NbNi5Te2 in I4/mmm, compare: mixture
functional: PBEsol
volume calculated with the PBEsol functional: 15.81 Å3/atom
energy of formation ΔE$_{f}$ (GGA-PBEsol): -0.258 eV per atom

MgH2P2O5 in Pm
functional: PBE
cell volume per atom: 22 Å3/atom

zirconium niobium arsenide (ZrNbAs) in No. 139
functional: r2SCAN
formation enthalpy: -1.0 eV per atom

NaCo2TeO6 in Fdd2
functional: r²SCAN+U
ρ: 5.34 g/cm^3
E$_{hull}$ (compound itself excluded from the hull): 71 meV per atom